Computed values

KTaSb2O6 in P-3m1 by DFT (r2SCAN) -> volume of the unit cell 198.2 Å³, number of atoms in the cell 10, volume per atom 19.82 Å³
Au9HgSn2 in C2 by DFT (PBE) -> conventional cell volume (24 atoms) 464.3 Å³
Ta5Mo3 intermetallic in P4/mmm by PET-OMat-S (machine-learned potential) -> cell volume 137.4 Å³, number of formula units Z 1
Ir8CoRu intermetallic in P4/m by SCAN+rVV10 -> unit cell volume 131.8 Å³, number of atoms in the cell 10, volume per atom 13.18 Å³
zirconium tungsten titanium silicide ZrW2TiSi4 in Pm by MACE-MPA-0 (machine-learned potential) (remark: doubtful: it relaxed to a cell whose proportions differ from the given one's by over 8%) -> unit-cell volume 119.7 Å³, number of formula units Z 1, volume per atom 14.96 Å³
rock-salt zirconium mononitride by DFT (PBE) -> unit cell volume (8 atoms) 97.11 Å³
Sb2SSe2 in Cm by BEEF-vdW -> unit cell volume (Z = 2) 288.0 Å³
C15H12N2O4S in P-1 by r²SCAN+rVV10 -> unit cell volume (68 atoms) 644.0 Å³